Formula  Space group  Theory  Result
Sc4S  R-3m  r²SCAN  ωp 1.94 eV; √⟨v_F²⟩ 2.15 ×10⁵ m/s; interconnect figure of merit ρλ 29.3 ×10⁻¹⁶ Ω m²; minimum unscreened plasma frequency 1.34 eV; plasma frequency along the direction where it is highest 2.18 eV; resistivity scaling figure of merit ρλ for the best axis 23.0 ×10⁻¹⁶ Ω m²
Sr₂NiO₃Cl  P4/nmm, #129  r²SCAN+U  ωp 1.24 eV; √⟨v_F²⟩ 2.23 ×10⁵ m/s; interconnect figure of merit ρλ 79.4 ×10⁻¹⁶ Ω m²; minimum unscreened plasma frequency 0.15 eV; plasma frequency along the direction where it is highest 1.51 eV; resistivity scaling figure of merit ρλ for the best axis 53.4 ×10⁻¹⁶ Ω m²
LaSc₅Al₃  P6₃/mcm, #193  r²SCAN  ωp 2.49 eV; √⟨v_F²⟩ 2.29 ×10⁵ m/s; interconnect figure of merit ρλ 20.2 ×10⁻¹⁶ Ω m²; minimum unscreened plasma frequency 1.55 eV; plasma frequency along the direction where it is highest 3.72 eV; resistivity scaling figure of merit ρλ for the best axis 9.75 ×10⁻¹⁶ Ω m²
Rh₂PtZn₄  I4/mmm, #139  r²SCAN  ωp 4.23 eV; √⟨v_F²⟩ 7.70 ×10⁵ m/s; interconnect figure of merit ρλ 21.5 ×10⁻¹⁶ Ω m²; minimum unscreened plasma frequency 3.76 eV; plasma frequency along the direction where it is highest 4.44 eV; resistivity scaling figure of merit ρλ for the best axis 19.8 ×10⁻¹⁶ Ω m²
Sr₃PtAu₃  C2/m, #12  r²SCAN  ωp 3.35 eV; √⟨v_F²⟩ 5.56 ×10⁵ m/s; interconnect figure of merit ρλ 26.2 ×10⁻¹⁶ Ω m²; minimum unscreened plasma frequency 2.84 eV; plasma frequency along the direction where it is highest 4.06 eV; resistivity scaling figure of merit ρλ for the best axis 19.2 ×10⁻¹⁶ Ω m²
PdCu₄Ga  P3̄m1, #164  r²SCAN  ωp 7.46 eV; √⟨v_F²⟩ 9.18 ×10⁵ m/s; interconnect figure of merit ρλ 8.33 ×10⁻¹⁶ Ω m²; minimum unscreened plasma frequency 7.39 eV; plasma frequency along the direction where it is highest 7.49 eV; resistivity scaling figure of merit ρλ for the best axis 8.11 ×10⁻¹⁶ Ω m²
Ca₂Ni₃RuSi₄  P4̄m2, #115  r²SCAN  ωp 4.23 eV; √⟨v_F²⟩ 4.96 ×10⁵ m/s; interconnect figure of merit ρλ 14.7 ×10⁻¹⁶ Ω m²; minimum unscreened plasma frequency 3.43 eV; plasma frequency along the direction where it is highest 4.57 eV; resistivity scaling figure of merit ρλ for the best axis 12.4 ×10⁻¹⁶ Ω m²
MnCo₂Ru  P4/mmm, #123  r²SCAN  ωp 4.00 eV; √⟨v_F²⟩ 3.40 ×10⁵ m/s; interconnect figure of merit ρλ 12.1 ×10⁻¹⁶ Ω m²; minimum unscreened plasma frequency 3.90 eV; plasma frequency along the direction where it is highest 4.19 eV; resistivity scaling figure of merit ρλ for the best axis 10.9 ×10⁻¹⁶ Ω m²
Zr₂Ni₆Si  C2/m, #12  r²SCAN  ωp 3.20 eV; √⟨v_F²⟩ 2.71 ×10⁵ m/s; interconnect figure of merit ρλ 14.0 ×10⁻¹⁶ Ω m²; minimum unscreened plasma frequency 2.86 eV; plasma frequency along the direction where it is highest 3.41 eV; resistivity scaling figure of merit ρλ for the best axis 12.3 ×10⁻¹⁶ Ω m²
ZnIrAsO₆  P3̄1c, #163  r²SCAN  ωp 0.51 eV; √⟨v_F²⟩ 1.42 ×10⁵ m/s; interconnect figure of merit ρλ 285 ×10⁻¹⁶ Ω m²; minimum unscreened plasma frequency 0.09 eV; plasma frequency along the direction where it is highest 0.63 eV; resistivity scaling figure of merit ρλ for the best axis 193 ×10⁻¹⁶ Ω m²
MgRh2Bi2  Pmmn  r²SCAN  ωp 3.71 eV; √⟨v_F²⟩ 4.88 ×10⁵ m/s; interconnect figure of merit ρλ 19.0 ×10⁻¹⁶ Ω m²; minimum unscreened plasma frequency 2.87 eV; plasma frequency along the direction where it is highest 4.35 eV; resistivity scaling figure of merit ρλ for the best axis 14.2 ×10⁻¹⁶ Ω m²
CaCoIn₆  P4/mmm, #123  r²SCAN  ωp 3.74 eV; √⟨v_F²⟩ 5.31 ×10⁵ m/s; interconnect figure of merit ρλ 20.5 ×10⁻¹⁶ Ω m²; minimum unscreened plasma frequency 3.70 eV; plasma frequency along the direction where it is highest 3.80 eV; resistivity scaling figure of merit ρλ for the best axis 20.0 ×10⁻¹⁶ Ω m²
Zr₂CoSi  P2₁/m, #11  r²SCAN  ωp 2.34 eV; √⟨v_F²⟩ 2.03 ×10⁵ m/s; interconnect figure of merit ρλ 20.4 ×10⁻¹⁶ Ω m²; minimum unscreened plasma frequency 1.94 eV; plasma frequency along the direction where it is highest 2.62 eV; resistivity scaling figure of merit ρλ for the best axis 16.4 ×10⁻¹⁶ Ω m²
Sm₂Mn₃Cu₉P₇  P6̄, #174  r²SCAN  ωp 1.11 eV; √⟨v_F²⟩ 2.81 ×10⁵ m/s; interconnect figure of merit ρλ 118 ×10⁻¹⁶ Ω m²; minimum unscreened plasma frequency 0.87 eV; plasma frequency along the direction where it is highest 1.47 eV; resistivity scaling figure of merit ρλ for the best axis 68.7 ×10⁻¹⁶ Ω m²
Sc₃Fe₈Al  R3m, #160  r²SCAN  ωp 2.13 eV; √⟨v_F²⟩ 2.07 ×10⁵ m/s; interconnect figure of merit ρλ 24.8 ×10⁻¹⁶ Ω m²; minimum unscreened plasma frequency 1.41 eV; plasma frequency along the direction where it is highest 2.42 eV; resistivity scaling figure of merit ρλ for the best axis 20.3 ×10⁻¹⁶ Ω m²
Hf2PtAl3  R-3m  r²SCAN  ωp 2.48 eV; √⟨v_F²⟩ 3.45 ×10⁵ m/s; interconnect figure of merit ρλ 29.8 ×10⁻¹⁶ Ω m²; minimum unscreened plasma frequency 2.04 eV; plasma frequency along the direction where it is highest 2.67 eV; resistivity scaling figure of merit ρλ for the best axis 26.4 ×10⁻¹⁶ Ω m²
Ti₂NbSe₆  C2/m, #12  r²SCAN+rVV10  ωp 2.93 eV; √⟨v_F²⟩ 4.39 ×10⁵ m/s; interconnect figure of merit ρλ 26.1 ×10⁻¹⁶ Ω m²; minimum unscreened plasma frequency 0.98 eV; plasma frequency along the direction where it is highest 3.57 eV; resistivity scaling figure of merit ρλ for the best axis 17.8 ×10⁻¹⁶ Ω m²
PtCuZn3Sn2  P63/mmc  r²SCAN  ωp 5.54 eV; √⟨v_F²⟩ 9.15 ×10⁵ m/s; interconnect figure of merit ρλ 16.5 ×10⁻¹⁶ Ω m²; minimum unscreened plasma frequency 4.16 eV; plasma frequency along the direction where it is highest 6.11 eV; resistivity scaling figure of merit ρλ for the best axis 14.0 ×10⁻¹⁶ Ω m²
Nb₆Mo₅Pd  Immm, #71  r²SCAN  ωp 4.38 eV; √⟨v_F²⟩ 4.93 ×10⁵ m/s; interconnect figure of merit ρλ 13.8 ×10⁻¹⁶ Ω m²; minimum unscreened plasma frequency 4.07 eV; plasma frequency along the direction where it is highest 4.87 eV; resistivity scaling figure of merit ρλ for the best axis 11.8 ×10⁻¹⁶ Ω m²
LaHfTaN₃  P2₁/m, #11  r²SCAN  ωp 2.74 eV; √⟨v_F²⟩ 3.68 ×10⁵ m/s; interconnect figure of merit ρλ 25.2 ×10⁻¹⁶ Ω m²; minimum unscreened plasma frequency 1.96 eV; plasma frequency along the direction where it is highest 3.52 eV; resistivity scaling figure of merit ρλ for the best axis 15.7 ×10⁻¹⁶ Ω m²
Ba3In2GeSi  Imm2  r²SCAN  ωp 2.06 eV; √⟨v_F²⟩ 3.81 ×10⁵ m/s; interconnect figure of merit ρλ 46.6 ×10⁻¹⁶ Ω m²; minimum unscreened plasma frequency 0.67 eV; plasma frequency along the direction where it is highest 2.86 eV; resistivity scaling figure of merit ρλ for the best axis 24.3 ×10⁻¹⁶ Ω m²
Pd6Al2B  Fm-3m  r²SCAN  ωp 4.17 eV; √⟨v_F²⟩ 4.86 ×10⁵ m/s; interconnect figure of merit ρλ 15.5 ×10⁻¹⁶ Ω m²
Bi₅In₂O₁₂  C2/m, #12  r²SCAN  ωp 1.23 eV; √⟨v_F²⟩ 1.99 ×10⁵ m/s; interconnect figure of merit ρλ 71.3 ×10⁻¹⁶ Ω m²; minimum unscreened plasma frequency 0.33 eV; plasma frequency along the direction where it is highest 1.99 eV; resistivity scaling figure of merit ρλ for the best axis 28.2 ×10⁻¹⁶ Ω m²
MgFeAl9  P63/mmc  r²SCAN  ωp 3.99 eV; √⟨v_F²⟩ 4.82 ×10⁵ m/s; interconnect figure of merit ρλ 16.1 ×10⁻¹⁶ Ω m²; minimum unscreened plasma frequency 2.76 eV; plasma frequency along the direction where it is highest 4.48 eV; resistivity scaling figure of merit ρλ for the best axis 13.0 ×10⁻¹⁶ Ω m²